DFT results

Crystal  Symmetry  Method  R at λ = 450 nm [%]  R at λ = 550 nm [%]  R at λ = 633 nm [%]  R at λ = 650 nm [%]
β-V2H  C2/m, no. 12  r²SCAN  55  55  55  55
TiNbPdZn  P4mm, no. 99  r²SCAN  54  57  63  64
Zr4ZnC2Sb  P-6m2, no. 187  r²SCAN  41  45  57  58
Y2AuZn7  P-4m2, no. 115  r²SCAN  39  61  72  74
La3AlGe  Fmmm, no. 69  r²SCAN  56  59  56  56
Sc3Se4  R-3m, no. 166  r2SCAN+rVV10  32  27  25  24
Zr2Pd9Zn  P4/mmm  r²SCAN  61  63  60  59
1T-NbS2  P-3m1  r2SCAN+rVV10  21  36  44  45